| Formula | Symmetry | Theory | Molar heat capacity at constant volume at 50 K [J/(mol K)] | Molar heat capacity at constant volume at 100 K [J/(mol K)] | Molar heat capacity at constant volume at 200 K [J/(mol K)] | Molar heat capacity at constant volume at 298 K [J/(mol K)] | Molar heat capacity at constant volume at 600 K [J/(mol K)] | Molar heat capacity at constant volume at 1000 K [J/(mol K)] |
|---|---|---|---|---|---|---|---|---|
| monoclinic Bi₂FeSnO₆ | P2₁/c | r2SCAN+U | 48 | 104 | 176 | 208 | 238 | 245 |
| rhombohedral BaMg₂(PO₄)₂ | R3̄ | r2SCAN | 30 | 81 | 164 | 214 | 282 | 307 |
| Na2Li2B2O5 | Cmcm | r2SCAN | 23 | 73 | 140 | 179 | 235 | 257 |
| trigonal Fe₂Co₃Ge | P3̄m1 | r2SCAN | 18.0 | 71.4 | 121.8 | 136.2 | 146.4 | 148.2 |
| tetragonal YAlO₂S | P4mm | r2SCAN | 9.0 | 34.5 | 75.5 | 96.5 | 116.0 | 121.5 |
| monoclinic Ti(SO₃)₂ | P2₁/c | r2SCAN+U | 27.0 | 65.7 | 120.6 | 153.9 | 198.9 | 214.2 |
| hexagonal Ba₃MgPt₂O₉ | P6₃/mmc | r2SCAN | 72 | 154 | 256 | 306 | 354 | 366 |
| orthorhombic Ba₂PdH₄ | Pnma | r2SCAN | 47.6 | 69.3 | 98.0 | 118.3 | 149.8 | 163.8 |